Formula & Space group & Case & Theory & Lattice thermal cond. κ_latt ∥ c (T = 300 K, HSE06, Boltzmann eq.) [W/(m·K)] \\
\hline
orthorhombic calcium zirconium oxide Ca₂ZrO₄ & Pbam & temperature: 300 & HSE06 & 12.88 \\